Within GGA-PBEsol, SnZr2C MAX phase is found to have a phonon-limited TCR at 300 K of 0.39 % per K.
Within GGA-PBEsol, Re3Ni (P63/mmc) is found to have a phonon-limited TCR at 300 K of 0.37 % per K.
Pd5SiBi (P4/mmm) was studied in GGA-PBEsol, where its phonon-limited TCR at 300 K equals 0.35 % per K.
NbTa2TiB4 (Pmm2) was studied in GGA-PBEsol, where its phonon-limited TCR at 300 K equals 0.47 % per K.